Ca4AgAs (calcium silver arsenide) (P2/m) was studied in HSE06+D3(BJ), where its volume equals 33 A^3/atom. Within r2SCAN meta-GGA, ScNa2SbSe2S2 (P2/m) is found to have a volume of 23 A^3/atom. Within r2SCAN meta-GGA, intermetallic LaAg4Zn2 (I4/mmm) is found to have a volume of 19 A^3/atom. NiAgBi2 (P-3m1) was studied in r2SCAN meta-GGA, where its volume equals 23 A^3/atom.